DFT results

compound	space group	method	cell volume V [Å³]	number of atoms in the cell
Al2AuLiS4	I-4	r2SCAN+D3(BJ)	318.3	16